| compound | symmetry | case | theory | remark | result |
|---|---|---|---|---|---|
| triclinic In3Al3P5As | P1 | neutral Vac_P (site 4 of 5), 24-atom cell, from the pure elements | DFT (LDA) | doubtful: it includes the strain energy of another functional's geometry | formation energy 3.22 eV |
| orthorhombic Ag2O3 | Fdd2 | - | DFT-r2SCAN | without LO-TO splitting | highest phonon wavenumber at q = 0 (without LO–TO splitting) 579 cm-1 |
| triclinic C14H13N5OZn | P-1 | - | r2SCAN+rVV10 | - | formation enthalpy -0.05 eV per atom |
| tetragonal LaAlTa2O8 | I-4 | - | HSE06+BSE | doubtful | binding energy E_bind of the lowest momentum-direct exciton 0.687 eV; lowest bright exciton energy 4.166 eV; n at 589 nm including e–h interaction 2.196 |
| hexagonal PbI2(0001) [4H polytype]/tetragonal BaTe3(101) stack | - | - | r2SCAN+rVV10 | - | work of separation per unit area 0.256 J m-2; minimum distance across the interface d_min 3.24 Å; interface dipole 0.496 eV |
| rhombohedral Au2ZnSb | R3m | - | DFT-PBEsol | - | compression modulus 96 GPa |
| Mg7Bi5 | C2/m | - | r2SCAN+rVV10 | - | mean interband ε″ (800–2500 nm) 3.3 |
| monoclinic Sc3CuSi3 | C2/m | - | DFT-r2SCAN | - | plasma frequency 2.06 eV; rms band velocity at the Fermi level 2.63 ×10⁵ m/s; product of resistivity and mean free path 34.5 ×10⁻¹⁶ Ω m²; minimum plasma energy ħω_p 1.63 eV; maximum Drude plasma frequency 2.58 eV; resistivity × MFP along the best axis 21.8 ×10⁻¹⁶ Ω m² |